According to HSE06, Ir on Al's site in amorphous HfAl2O5 (mean over sites) (remark: this method missed its lab check; a learned potential made the glass) has a vertical level position in the gap measured from E_V, charge change -1 to -2 of 5.21 eV, a vertical CTL (-1 → -2) depth from the CBM of 0.52 eV, a vertical level position in the gap measured from E_V, charge change -2 to -1 of 2.43 eV and a vertical CTL (-2 → -1) depth from the CBM of 3.30 eV.
According to HSE06, Mn on Hf's site in amorphous HfO2 (mean over sites) (remark: this method missed its lab check; a learned potential made the glass; only 1 of 6 sites gave a value) has a vertical level position in the gap measured from E_V, charge change 0 to +1 of -0.09 eV and a vertical CTL (0 → +1) depth from the CBM of 5.73 eV.